- MnTl12 in Im-3: SevenNet-l3i5 (machine-learned potential) lowest zone-center optical phonon frequency (negative if imaginary) 14.07 1/cm